Simulation summary

UAgSn [P63/mmc] was studied in r²SCAN (remark: another spin order may be lower), where its net magnetic moment equals 3.12 μB/formula unit.
CoGe₂O₆ [No. 136] was studied in r²SCAN+U, where its net magnetic moment equals 0.00 μB/formula unit.
Ba6P2NCl3 [C2/m] was studied in r²SCAN, where its net magnetic moment equals 0.00 μB/formula unit.
CsHoS₂ [No. 194] was studied in r²SCAN+rVV10 (remark: 4f moments left out), where its net magnetic moment equals 0.00 μB/formula unit.
Within r²SCAN, Dy₃Er₃Pb₂B₂ [No. 38] (remark: 4f moments left out) is found to have a net magnetic moment of 1.42 μB/formula unit.
Within HSE, GaCr2RhO6 [R3] is found to have a net magnetic moment of 0.00 μB/formula unit.
TaC (tantalum carbide) [No. 194] was studied in GGA-PBEsol, where its net magnetic moment equals 0.00 μB/formula unit.
Ni2PtF8 [C2/m] was studied in GGA-PBEsol (remark: not the ground state), where its net magnetic moment equals 4.00 μB/formula unit.
Within r²SCAN, NiPt4Ga2 [Ibam] (remark: the magnetic order is undecided) is found to have a net magnetic moment of 0.55 μB/formula unit.
Li₂FeAlO₄ [No. 10] was studied in r²SCAN+U, where its net magnetic moment equals 0.00 μB/formula unit.
Within r²SCAN+rVV10, Mg₃CdIn₈S₁₆ [No. 10] is found to have a net magnetic moment of 0.00 μB/formula unit.
Within PBEsol+SOC, Li₂IrBr₆ [No. 162] is found to have a net magnetic moment of 0.04 μB/formula unit.
Within r²SCAN+rVV10, ScHf₆N [No. 15] is found to have a net magnetic moment of 0.00 μB/formula unit.
CdInGaSnP₄ [No. 82] was studied in HSE, where its net magnetic moment equals 0.00 μB/formula unit.
AcPdSi₃ [No. 107] was studied in r²SCAN, where its net magnetic moment equals 0.00 μB/formula unit.
Within r²SCAN, Sm5ZrN6 [P63/mmc] (remark: 4f moments left out; the magnetic order is undecided) is found to have a net magnetic moment of 0.47 μB/formula unit.